Computed values

Within PBEsol+DMFT, the (001) surface of Ti2NiAs (space group P21/m) (13.1 Å film) is found to have a γ of 12.752 mJ/(mol K²).
Within PBEsol+DMFT, Mo$_3$Nb$_2$Ta (space group P2/m, monoclinic) is found to have a γ of 9.372 mJ/(mol K²).
Within r2SCAN+rVV10, Bi$_2$Y$_3$Se (space group Immm, orthorhombic) is found to have a formation energy relative to the convex hull of 19 meV per atom, a cohesion energy of 4.89 eV per atom, a total DOS at the Fermi energy of 0.33 per eV per atom, an unrenormalised electronic heat capacity coefficient of 4.62 mJ/(mol K²), a density of 7.38 g/cc and a formation energy per atom including spin-orbit coupling of -1.406 eV per atom.
Zn$_2$Ac$_3$Si$_4$ (space group C2/m, monoclinic) was studied in r2SCAN+rVV10, harmonic, at constant volume, where its isochoric heat capacity at 298 K from r2SCAN harmonic lattice dynamics equals 207.9 J/(mol K).
Within r2SCAN meta-GGA, Cu$_2$Fe$_2$Zr$_3$P$_4$ (space group P-3m1, trigonal) is found to have a formation energy relative to the convex hull of 71 meV per atom, a cohesion energy of 5.22 eV per atom, a total DOS at the Fermi energy of 0.37 per eV per atom, an unrenormalised electronic heat capacity coefficient of 9.6 mJ/(mol K²) and a density of 6.41 g/cc.
Within r2SCAN meta-GGA, K2PuOs3O12 (space group C2) is found to have a formation energy relative to the convex hull of 66 meV per atom, a cohesion energy of 5.19 eV per atom, a total DOS at the Fermi energy of 0.36 per eV per atom, an unrenormalised electronic heat capacity coefficient of 15.1 mJ/(mol K²), a density of 6.57 g/cc and a formation energy per atom including spin-orbit coupling of -1.691 eV per atom.
Within r2SCAN, harmonic, hcp Gd (space group P63/mmc) is found to have an upper bound over lower bound of the lowest forbidden phonon frequency range (DFT-r2SCAN, 1 if there is none) of 1, a r2SCAN ZPE of 14.7 meV per atom and a DFT (r2SCAN) vibrational entropy at T = 298 K of 50.2 J/(mol K). In experiments on Gd (P63/mmc), the standard entropy is 68.07 J/(mol K) (298 K).
NaLa2RuO6 (space group P21/c) was studied in r2SCAN meta-GGA, where its S$_{vib}$ at 50 K equals 17 J/(mol K), its S$_{vib}$ at 100 K equals 60 J/(mol K), its S$_{vib}$ at 200 K equals 149 J/(mol K), its S$_{vib}$ at 298 K equals 222 J/(mol K), its S$_{vib}$ at 600 K equals 377 J/(mol K) and its S$_{vib}$ at 1000 K equals 500 J/(mol K).
Within PET-OMAD-S (machine-learned potential), α-rhombohedral B (at 2.5 GPa) is found to have a lowest zone-centre optic mode frequency (negative when imaginary) of 516.0 cm⁻¹, a mean linear thermal expansivity at 300 K of 2.773 ×10⁻⁶ K⁻¹, a basal-plane linear expansion coefficient α$_⊥$ at 300 K of 1.384 ×10⁻⁶ K⁻¹, a linear thermal expansion coefficient parallel to the c axis at 300 K of 5.549 ×10⁻⁶ K⁻¹, a heat-capacity-weighted average of the mode Grüneisen parameters at 300 K of 0.660 and a heat capacity at constant pressure (300 K) of 10.89 J/(mol K). In experiments on B (phase not stated) at ambient pressure, the linear thermal expansion coefficient is 5 10⁻⁶/K (296 K, boron fibre, density 2.4 g/cm3). In experiments on B (rhombohedral, R-3m) at ambient pressure, the heat capacity is 11.1 J/(mol K). In experiments on B (β, R-3m) at ambient pressure, the linear thermal expansion coefficient is 5 10⁻⁶/K (273 to 373 K) and the Grüneisen parameter is 1 (high-temperature limit, thermal expansion data).
Within r2SCAN meta-GGA, Cu$_3$K$_2$P$_4$O$_{12}$F$_4$ (space group P2$_1$/c, monoclinic) is found to have a S$_{vib}$ at 50 K of 52 J/(mol K), a S$_{vib}$ at 100 K of 160 J/(mol K), a S$_{vib}$ at 200 K of 355 J/(mol K), a S$_{vib}$ at 298 K of 512 J/(mol K), a S$_{vib}$ at 600 K of 860 J/(mol K) and a S$_{vib}$ at 1000 K of 1152 J/(mol K).
InPd$_9$Nb$_2$ (space group P4/mmm, tetragonal) was studied in r2SCAN meta-GGA, where its formation energy relative to the convex hull equals 44 meV per atom, its cohesion energy equals 4.79 eV per atom, its total DOS at the Fermi energy equals 0.76 per eV per atom, its unrenormalised electronic heat capacity coefficient equals 21.6 mJ/(mol K²) and its density equals 11.22 g/cc.
amorphous P13Sb8S79 was studied in r2SCAN+rVV10 (remark: a learned potential made the glass), where its phonon contribution to the entropy at 300 K equals 3.75 k_B per atom and its zero point energy E$_{ZP}$ equals 45.3 meV per atom.
Within r2SCAN+rVV10, CeRb$_5$O$_4$ (space group Cmmm, orthorhombic) is found to have a formation energy relative to the convex hull of 40 meV per atom, a cohesion energy of 3.86 eV per atom, a total DOS at the Fermi energy of 0.09 per eV per atom, an unrenormalised electronic heat capacity coefficient of 2.2 mJ/(mol K²) and a density of 3.60 g/cc.
Within r2SCAN meta-GGA, Zn$_2$AgBa$_5$ (space group I4/mcm, tetragonal) is found to have a formation energy relative to the convex hull of 42 meV per atom, a cohesion energy of 2.14 eV per atom, a total DOS at the Fermi energy of 0.93 per eV per atom, an unrenormalised electronic heat capacity coefficient of 17.52 mJ/(mol K²) and a density of 4.71 g/cc.
1T-VS$_2$ (space group P-3m1, trigonal) was studied in PBEsol+DMFT, where its γ equals 7.521 mJ/(mol K²).
Within r2SCAN meta-GGA, Li2Sm2Ge3 (space group Cmcm) is found to have a formation energy relative to the convex hull of 0.0 meV per atom, a total DOS at the Fermi energy of 0.18 per eV per atom, an unrenormalised electronic heat capacity coefficient of 2.94 mJ/(mol K²) and a density of 6.35 g/cc.